| Compound | Symmetry | Theory | Remark | Ratio of bulk to shear moduli (K/G) | Longitudinal sound velocity [km s⁻¹] | Transverse acoustic velocity [km s⁻¹] | Debye-averaged speed of sound [km s⁻¹] | Debye temperature θ_D [K] | Minimum lattice thermal conductivity [W/m-K] |
|---|---|---|---|---|---|---|---|---|---|
| Sr2Ga3Si | Fmmm | r²SCAN | metallic, and in good metals electrons carry most of the heat | 1.15 | 5.01 | 3.18 | 3.50 | 357 | 0.74 |
| Sc2FeSi2 | C2/m | r²SCAN | metallic, and in good metals electrons carry most of the heat | 1.39 | 7.28 | 4.40 | 4.87 | 570 | 1.4 |
| ZrTi2Ni4Sb4 | I-42m | r²SCAN | - | 1.80 | 5.41 | 3.06 | 3.40 | 380 | 0.90 |
| MnPd4Au | Cmmm | r²SCAN | metallic, and in good metals electrons carry most of the heat | 3.06 | 4.39 | 2.10 | 2.36 | 283 | 0.77 |
| CaTe2O5 | P2_1/c | r²SCAN | - | 1.70 | 3.52 | 2.02 | 2.25 | 260 | 0.63 |
| Ti2Se3 | P2_1/m | r²SCAN | - | 1.44 | 4.48 | 2.69 | 2.98 | 322 | 0.72 |
| CaY2Sn9 | P4/mmm | r²SCAN | metallic, and in good metals electrons carry most of the heat | 2.75 | 3.55 | 1.75 | 1.97 | 198 | 0.45 |
| Pr2AlGe6 | C2/m | r²SCAN | metallic, and in good metals electrons carry most of the heat | 1.72 | 4.66 | 2.67 | 2.96 | 317 | 0.72 |
| half-Heusler HfRhAs | F-43m | r²SCAN | - | 2.70 | 4.80 | 2.39 | 2.69 | 303 | 0.77 |
| Zr2Ni6Zn | C2/m | r²SCAN | metallic, and in good metals electrons carry most of the heat | 2.44 | 5.76 | 2.97 | 3.32 | 421 | 1.2 |
| CoOF3 | C2/m | r2SCAN+U+rVV10 | - | 3.34 | 4.16 | 1.93 | 2.17 | 285 | 0.87 |
| C12H15ClN2OS | P-1 | r2SCAN+rVV10 | - | 2.37 | 3.62 | 1.88 | 2.11 | 292 | 0.89 |
| cubic double perovskite Ba2YRuO6 | - | r²SCAN | - | 1.78 | 6.38 | 3.61 | 4.02 | 490 | 1.3 |
| NbIrSe4 | Pmn2_1 | r2SCAN+rVV10 | - | 1.97 | 3.15 | 1.73 | 1.93 | 206 | 0.47 |
| Ba2RuZn4 | I4/mmm | r²SCAN | metallic, and in good metals electrons carry most of the heat | 3.13 | 3.19 | 1.51 | 1.70 | 165 | 0.37 |
| ordered PdIn0.25Ga0.75 | R3 | r²SCAN | metallic, and in good metals electrons carry most of the heat | 2.90 | 4.48 | 2.18 | 2.45 | 292 | 0.79 |
| C16H8Cl2N6NiO4 | P-1 | r2SCAN+rVV10 | - | 2.12 | 4.91 | 2.64 | 2.95 | 407 | 1.2 |
| Ti6ZnIn | Pm-3 | r²SCAN | metallic, and in good metals electrons carry most of the heat | 1.58 | 5.93 | 3.47 | 3.85 | 446 | 1.1 |
| C8H8Ag2N6O11Zn | P-1 | r2SCAN+rVV10 | - | 3.33 | 4.25 | 1.97 | 2.21 | 306 | 0.98 |
| Sc3Ru2Ir | P-3m1 | r²SCAN | metallic, and in good metals electrons carry most of the heat | 2.30 | 5.34 | 2.80 | 3.14 | 368 | 0.95 |
| CaAl2Si6O16 | P1 | r²SCAN | - | 0.81 | 5.00 | 3.42 | 3.72 | 459 | 1.1 |
| Ag2HgGeTe4 | I-4 | r2SCAN+rVV10 | - | 3.42 | 3.14 | 1.44 | 1.62 | 152 | 0.33 |
| Sr2CuGe | P2_1/m | r²SCAN | metallic, and in good metals electrons carry most of the heat | 1.55 | 3.54 | 2.08 | 2.31 | 223 | 0.45 |
| Na2Ba6Cr2Ru2O17 | P63/mmc | r²SCAN | - | 1.99 | 4.92 | 2.70 | 3.01 | 363 | 0.94 |
| ordered Ba0.5Ca0.5GaAl | P-3m1 | r²SCAN | metallic, and in good metals electrons carry most of the heat | 1.38 | 4.69 | 2.85 | 3.14 | 314 | 0.65 |
| TaTe2 | R3m | r2SCAN+rVV10 | - | 1.43 | 2.82 | 1.70 | 1.88 | 185 | 0.38 |
| BiTiS2 | R-3m | r²SCAN | metallic, and in good metals electrons carry most of the heat | 3.01 | 4.17 | 2.00 | 2.25 | 239 | 0.58 |
| Ba5Nb5O14 | P2/m | r²SCAN | metallic, and in good metals electrons carry most of the heat | 1.77 | 6.48 | 3.68 | 4.09 | 502 | 1.3 |
| GaHf5S8 | C2/m | r²SCAN | metallic, and in good metals electrons carry most of the heat | 1.73 | 3.85 | 2.20 | 2.44 | 263 | 0.60 |
| CrAgAu6 | P4/mmm | r²SCAN | metallic, and in good metals electrons carry most of the heat | 5.42 | 3.28 | 1.26 | 1.43 | 165 | 0.48 |
| Sc2RuGa8 | P4/mmm | r²SCAN | metallic, and in good metals electrons carry most of the heat | 1.83 | 4.94 | 2.78 | 3.09 | 359 | 0.89 |
| Co2CuAl3 | P4/mmm | r²SCAN | metallic, and in good metals electrons carry most of the heat | 1.57 | 6.98 | 4.10 | 4.54 | 592 | 1.6 |